Simulation summary

K3LaSb2O6 [No. 164] by r2SCAN -> single-crystal elastic constant C11 90.7 GPa, single-crystal elastic constant C12 35.6 GPa, single-crystal elastic constant C13 14.8 GPa, single-crystal elastic constant C33 58.8 GPa, single-crystal elastic constant C44 14.5 GPa, single-crystal elastic constant C14 -2.9 GPa
Sr2Rh3As2 [C2/m] by r2SCAN -> single-crystal elastic constant C44 25.9 GPa, single-crystal elastic constant C55 28.1 GPa, single-crystal elastic constant C66 17.7 GPa, single-crystal elastic constant C15 -12.2 GPa, single-crystal elastic constant C25 -0.4 GPa, single-crystal elastic constant C35 17.3 GPa
LaY2SnN [No. 123] by r2SCAN -> single-crystal elastic constant C11 161 GPa, single-crystal elastic constant C12 63.8 GPa, single-crystal elastic constant C13 43.2 GPa, single-crystal elastic constant C33 154 GPa, single-crystal elastic constant C44 40.6 GPa, single-crystal elastic constant C66 70.4 GPa
MgTiPt [No. 164] by r2SCAN -> single-crystal elastic constant C11 227 GPa, single-crystal elastic constant C12 96.7 GPa, single-crystal elastic constant C13 70.5 GPa, single-crystal elastic constant C33 169 GPa, single-crystal elastic constant C44 34.0 GPa, single-crystal elastic constant C14 -2.1 GPa
Pt2NbAl [No. 123] by r2SCAN -> single-crystal elastic constant C11 291 GPa, single-crystal elastic constant C12 179 GPa, single-crystal elastic constant C13 204 GPa, single-crystal elastic constant C33 296 GPa, single-crystal elastic constant C44 134 GPa, single-crystal elastic constant C66 76.5 GPa
C15H11NOS2 [No. 2] by r2SCAN+rVV10 -> single-crystal elastic constant C44 7.8 GPa, single-crystal elastic constant C55 5.3 GPa, single-crystal elastic constant C66 5.5 GPa, single-crystal elastic constant C14 -2.0 GPa, single-crystal elastic constant C15 1.8 GPa, single-crystal elastic constant C16 -0.4 GPa
LaMg4Ir [Pmma] by r2SCAN -> single-crystal elastic constant C11 59.3 GPa, single-crystal elastic constant C12 49.2 GPa, single-crystal elastic constant C13 35.1 GPa, single-crystal elastic constant C22 79.6 GPa, single-crystal elastic constant C23 34.5 GPa, single-crystal elastic constant C33 91.5 GPa
SrNi2O4 [No. 11] by r2SCAN+U -> single-crystal elastic constant C46 -0.1 GPa
BaHgGeSe4 [No. 40] by r2SCAN+rVV10 and r2SCAN -> single-crystal elastic constant C11 45.5 GPa, single-crystal elastic constant C12 19.4 GPa, single-crystal elastic constant C13 25.8 GPa, single-crystal elastic constant C22 51.9 GPa, single-crystal elastic constant C23 22.5 GPa, single-crystal elastic constant C33 69.0 GPa
HfZrZn2 [No. 123] by r2SCAN -> single-crystal elastic constant C11 212 GPa, single-crystal elastic constant C12 46.8 GPa, single-crystal elastic constant C13 101 GPa, single-crystal elastic constant C33 157 GPa, single-crystal elastic constant C44 82.8 GPa, single-crystal elastic constant C66 27.8 GPa
Ba2Sn2Sb2P [No. 12] by r2SCAN+rVV10 -> single-crystal elastic constant C44 19.0 GPa, single-crystal elastic constant C55 14.7 GPa, single-crystal elastic constant C66 6.4 GPa, single-crystal elastic constant C15 4.7 GPa, single-crystal elastic constant C25 1.4 GPa, single-crystal elastic constant C35 1.5 GPa
CaMgP2Se6 [No. 146] by r2SCAN+rVV10 and r2SCAN -> single-crystal elastic constant C11 79.4 GPa, single-crystal elastic constant C12 24.3 GPa, single-crystal elastic constant C13 7.4 GPa, single-crystal elastic constant C33 26.4 GPa, single-crystal elastic constant C44 8.4 GPa, single-crystal elastic constant C14 -0.6 GPa
BaPdCuSi [No. 160] by r2SCAN -> single-crystal elastic constant C11 134 GPa, single-crystal elastic constant C12 59.2 GPa, single-crystal elastic constant C13 28.6 GPa, single-crystal elastic constant C33 112 GPa, single-crystal elastic constant C44 12.5 GPa, single-crystal elastic constant C14 -2.3 GPa
Y6PtP2S3 [C2/m] by r2SCAN -> single-crystal elastic constant C46 -9.1 GPa
FeNi12Sn3 [No. 123] by r2SCAN -> single-crystal elastic constant C11 279 GPa, single-crystal elastic constant C12 147 GPa, single-crystal elastic constant C13 148 GPa, single-crystal elastic constant C33 271 GPa, single-crystal elastic constant C44 114 GPa, single-crystal elastic constant C66 114 GPa
stannous sulfide [No. 63] by r2SCAN+rVV10 (remark: elastically unstable) -> single-crystal elastic constant C44 -2.9 GPa, single-crystal elastic constant C55 17.2 GPa, single-crystal elastic constant C66 -4.2 GPa
LiLa(CO3)2 [No. 15] by r2SCAN -> single-crystal elastic constant C44 41.2 GPa, single-crystal elastic constant C55 44.5 GPa, single-crystal elastic constant C66 46.5 GPa, single-crystal elastic constant C15 21.3 GPa, single-crystal elastic constant C25 7.6 GPa, single-crystal elastic constant C35 21.9 GPa
ZnFeO(BO3) [No. 26] by r2SCAN+U -> single-crystal elastic constant C44 90.1 GPa, single-crystal elastic constant C55 43.1 GPa, single-crystal elastic constant C66 50.6 GPa
Ca2Sn2AsP [No. 99] by r2SCAN+rVV10 -> single-crystal elastic constant C11 86.8 GPa, single-crystal elastic constant C12 55.3 GPa, single-crystal elastic constant C13 16.2 GPa, single-crystal elastic constant C33 112 GPa, single-crystal elastic constant C44 24.6 GPa, single-crystal elastic constant C66 50.8 GPa
Ba8In2P [No. 12] by r2SCAN -> single-crystal elastic constant C11 18.4 GPa, single-crystal elastic constant C12 9.1 GPa, single-crystal elastic constant C13 9.1 GPa, single-crystal elastic constant C22 23.7 GPa, single-crystal elastic constant C23 5.9 GPa, single-crystal elastic constant C33 16.6 GPa
Ti6NSe2 [C2/m] by r2SCAN -> single-crystal elastic constant C44 98.8 GPa, single-crystal elastic constant C55 89.1 GPa, single-crystal elastic constant C66 96.5 GPa, single-crystal elastic constant C15 2.9 GPa, single-crystal elastic constant C25 9.1 GPa, single-crystal elastic constant C35 -12.3 GPa
CaAgIn6 [No. 123] by r2SCAN -> single-crystal elastic constant C11 53.6 GPa, single-crystal elastic constant C12 34.2 GPa, single-crystal elastic constant C13 48.1 GPa, single-crystal elastic constant C33 55.4 GPa, single-crystal elastic constant C44 12.0 GPa, single-crystal elastic constant C66 10.4 GPa
ScNbPt2Sn2 [No. 31] by r2SCAN -> single-crystal elastic constant C44 74.5 GPa, single-crystal elastic constant C55 74.4 GPa, single-crystal elastic constant C66 55.2 GPa
BaSr7Nb8O24 [No. 221] by r2SCAN -> single-crystal elastic constant C11 334 GPa, single-crystal elastic constant C12 98.4 GPa, single-crystal elastic constant C44 70.7 GPa